Simulation summary

Compound; Space group; Method; HSE06 band gap reduction due to spin-orbit coupling [eV]
Pd₂SrAs₂; I4/mmm, #139; HSE06 with spin-orbit coupling; 0.00